r2SCAN predicts that Ag2HfSn in P4/mmm has a mean Bader basin volume (Ag) of 19.8 Å³, a mean Bader basin volume (Hf) of 15.6 Å³ and a mean Bader basin volume (Sn) of 23.6 Å³.
LDA predicts that Nb4Ni3Rh in Pmmm has a density of states within about 0.2 eV of the Fermi level of 0.890 states/eV per atom.
HSE06 gives Fe2TiO4 in C2/c a calculated least direct gap of 1.97 eV. Measurements on Fe2TiO4 (Fd-3m) find a band gap of 2.12 eV.
r²SCAN+U and HSE06 predicts that FeV2O4 in I41/a has a static permittivity of 17.7.
HSE06 predicts that the (10-11) surface of Na2MgSn in P63/mmc (ending in Na over NaMg, from the bulk band edges) has a surface ionization energy of 2.86 eV.
r²SCAN+rVV10 gives YMgScSe4 in Imma (at 600 K) a lattice thermal conductivity (a) of 2.7 W/(m K), a lattice thermal conductivity (b) of 2.8 W/(m K) and a lattice thermal conductivity (c) of 2.7 W/(m K).
HSE06 predicts that an antimony dopant on a platinum site (SbPt) in a sheet of MnPt3O8 (1 in 9) (remark: doubtful: the cell may not be fully relaxed) has an ionization potential of 7.09 eV.
r²SCAN+rVV10 gives glassy (HfO2)0.514(La2O3)0.215(Al2O3)0.174(ZrO2)0.097 (remark: a learned potential made the glass) a harmonic heat capacity (100 K) of 0.147 J/(g K), a harmonic heat capacity (150 K) of 0.217 J/(g K), a harmonic heat capacity (200 K) of 0.273 J/(g K), a harmonic heat capacity (250 K) of 0.314 J/(g K), a harmonic heat capacity (300 K) of 0.344 J/(g K) and a harmonic heat capacity (400 K) of 0.383 J/(g K).
r2SCAN gives the (010) surface of Pd4Ni2Ge2Si in Amm2 (16.3 Å film) a density of states within about 0.2 eV of the Fermi level of 0.307 states/eV per atom.
HSE06 gives a fluorine dopant on a tellurium site (FTe) in ordered Mg0.4Cd0.2Zn0.4Te in I-4m2 (site 4f at 0 0.5 0.65) a transition level above valence band (+1/-1) of 1.80 eV and a transition level below conduction band (+1/-1) of 0.52 eV.
r²SCAN + SOC predicts that electron transport in hexagonal rubidium zinc fluoride in P63/mmc has a Seebeck coefficient at 600 K (doping 1e+18 per cm³) of -484 μV/K, a Seebeck coefficient at 600 K (doping 1e+19 per cm³) of -289 μV/K and a Seebeck coefficient at 600 K (doping 1e+20 per cm³) of -122 μV/K.
r2SCAN gives β-lead(IV) oxide in P42/mnm a shear modulus of 49 GPa.